AgAu6 intermetallic [R-3, #148]
functional: r²SCAN
imaginary part of the dielectric constant due to interband transitions at 0.5 eV: 48
imaginary part of the dielectric constant due to interband transitions at 0.75 eV: 11
imaginary part of the dielectric constant due to interband transitions at 1 eV: 4.4
imaginary part of the dielectric constant due to interband transitions at 1.25 eV: 2.2
imaginary part of the dielectric constant due to interband transitions at 1.5 eV: 1.3
imaginary part of the dielectric constant due to interband transitions at 2 eV: 3.1

chalcopyrite GaCuSe2 [I-42d, #122]
functional: PBE+D3
C33: 91.8 GPa
C44: 40.6 GPa
C66: 41.3 GPa

MgZnO2 (magnesium zinc oxide) [Pna21, #33]
functional: r²SCAN
remark: signs depend on the cell's orientation
piezoelectric stress coefficient e15: 0.45 C/m²
piezoelectric stress coefficient e24: 0.45 C/m²
piezoelectric stress coefficient e31: 0.63 C/m²
piezoelectric stress coefficient e32: 0.63 C/m²
piezoelectric stress coefficient e33: -1.45 C/m²

CaMgSnO4 [Imma]
functional: r²SCAN
conduction-band Fröhlich electron–phonon coupling constant: 1.57
e⁻ polaron binding energy: 116 meV
electron effective mass including polaronic renormalisation: 0.48 m0
Frohlich coupling strength for holes: 4.24
polaronic binding energy of a hole: 328 meV
average ħω_LO: 72 meV

YMn3Al4O12 (yttrium manganese aluminum oxide) [Im-3, #204], neutral Y vacancy defect, in the yttrium-rich limit
functional: r2SCAN+U
net magnetic moment change Δμ: 3 μ_B

B2 PdMn [Pm-3m, #221], biaxial ε∥ = -2%, (110) plane
functional: PBEsol+SOC
remark: not the ground state
magnetization M: 2.20 μ_B/atom

kesterite SnMgCu2Se4, Mg vacancy defect, optimal growth conditions for forming the defect
functional: r2SCAN with HSE06 band edges
remark: further charges may be stable
formation energy for EF in the middle of the band gap: 1.28 eV

Rb3CuCl5 (rubidium copper chloride) [Ibam, #72]
functional: r2SCAN+rVV10
elastic tensor component C11: 23.5 GPa
elastic tensor component C12: 8.7 GPa
elastic tensor component C13: 14.3 GPa
elastic tensor component C22: 28.4 GPa
elastic tensor component C23: 12.5 GPa
elastic tensor component C33: 28.2 GPa

TiAgCuAl intermetallic [F-43m, #216]
functional: GGA-PBEsol
density of electronic states g(E) within roughly 0.2 eV on either side of the Fermi level: 0.489 states/eV per atom
average electron speed at the Fermi level: 4.395 10⁵ m/s
G_Hill: 40.45 GPa
Young's modulus (Voigt–Reuss–Hill average): 110.5 GPa
C11: 153.8 GPa
C12: 129.0 GPa

RbSn3Cl7 (rubidium tin chloride) [C2/m, #12]
functional: r2SCAN + spin-orbit coupling
valence-band spin splitting Δv: 0.00 meV
coefficient α of the SOC-induced valence-band spin splitting: 0.00 eV Å
spin splitting ΔCB: 0.00 meV
spin-splitting strength α in the conduction band: 0.00 eV Å

gallium nitride covered by P2Ti2O9
functional: dielectric-dependent PBE0
remark: a learned potential made the glass
theoretical band gap of the dielectric: 6.036 eV

Ta2AgF12 homobilayer
functional: r2SCAN+rVV10
W_sep: 0.264 J/m^2
shear-mode force constant per unit area: 20.9 GPa/nm
interlayer gap d_gap (nucleus to nucleus): 0.784 Å